| Crystal | Space group | Method | Result | experiment |
|---|---|---|---|---|
| Fr2KPdF6 | I4/mmm | r2SCAN shifted to the HSE06 gap | static refractive index n(0) 1.61; electronic contribution to the dielectric constant 2.60; n at 589 nm 1.63; long-wavelength Δn 0.015; Δn at 589 nm 0.010; Abbe number Vd 40 | - |
| Fe2Nb2O7 | C2/m, no. 12 | r2SCAN+U shifted to the HSE06 gap | static refractive index n(0) 2.06; electronic contribution to the dielectric constant 4.26; n at 589 nm 2.14; long-wavelength Δn 0.077; Δn at 589 nm 0.101; energy at which direct absorption first reaches 1 per micrometre 2.63 eV | - |
| Ag2ZrF8 | P-3m1 | r2SCAN shifted to the HSE06 gap | static refractive index n(0) 2.11; electronic contribution to the dielectric constant 4.45; n at 589 nm 2.58; long-wavelength Δn 1.239; Δn at 589 nm 2.113; Abbe number Vd 1.8 | - |
| scacchite (Cl2Mn) | - | r2SCAN+U+rVV10 shifted to the HSE06 gap | static refractive index n(0) 1.82; electronic contribution to the dielectric constant 3.30; n at 589 nm 1.85; long-wavelength Δn 0.046; Δn at 589 nm 0.050; Abbe number Vd 41 | refractive index = 1.708 (scacchite, at 589 nm, in the basal plane) |